DFT results

## SnCuO$_{2}$ (space group P4mm), isolated sheet, 2L
DFT (LDA) results
remark: doubtful
density of states within about 0.2 eV of the Fermi level: 0.404 states/eV per atom

## AlB2-type ZrB$_{2}$ (space group P6/mmm), -0.8% isotropic strain within the (11-20) plane
DFT-PBEsol results
density of states within about 0.2 eV of the Fermi level: 0.102 states/eV per atom
Drude plasma energy (mean over directions): 4.444 eV
resistivity times mean free path, ρλ (mean over directions): 23.17 10⁻¹⁶ Ω m²
energy relative to the unstrained cell: 2.513 meV/atom
mean in-plane stress, positive in tension: -5.100 GPa

## Dy$_{2}$O$_{2}$Te (space group I4/mmm), at the lattice parameters of Ce$_{2}$O$_{2}$Te
DFT-PBE results
density of states within about 0.2 eV of the Fermi level: 2.664 states/eV per atom
spin polarisation near the Fermi level: -93.09 %
largest spin moment on one atom: 4.718 μB

## face-centered cubic Ag, -0.75% isotropic strain within the (001) plane
WC results
remark: doubtful
density of states within about 0.2 eV of the Fermi level: 0.263 states/eV per atom

## B2 AuZn (space group Pm-3m), +1.6% biaxial strain in the (001) plane
DFT (LDA) results
density of states within about 0.2 eV of the Fermi level: 0.231 states/eV per atom
mean Fermi velocity: 14.85 10⁵ m/s

## HfBr$_{2}$ (space group Fm-3m)
DFT-PBEsol results
density of states within about 0.2 eV of the Fermi level: 1.506 states/eV per atom
Drude plasma energy (mean over directions): 3.145 eV
resistivity times mean free path, ρλ (mean over directions): 11.59 10⁻¹⁶ Ω m²

## BaMg$_{2}$Si$_{2}$ (space group I4/mmm)
DFT-r2SCAN results
density of states within about 0.2 eV of the Fermi level: 0.170 states/eV per atom

## VWGe2Si2 (space group Cmmm), (010) surface, 8.0 Å film
WC results
density of states within about 0.2 eV of the Fermi level: 0.601 states/eV per atom

## A7 Sb, -1% isotropic strain within the (0001) plane
DFT-PBE results
remark: doubtful: the k-mesh, or the interpolation on it, may be too coarse
density of states within about 0.2 eV of the Fermi level: 0.092 states/eV per atom

## LaPt5 (space group P6/mmm)
AM05 results
density of states within about 0.2 eV of the Fermi level: 0.714 states/eV per atom

## TiAgCuAl (space group P4mm)
DFT-PBE results
density of states within about 0.2 eV of the Fermi level: 0.715 states/eV per atom
mean Fermi velocity: 3.731 10⁵ m/s

## NbWO4, (100) film, about 10 Å thick ({110} on the underlying tetragonal axes), with S for the outermost O
DFT-r2SCAN results
density of states within about 0.2 eV of the Fermi level: 0.494 states/eV per atom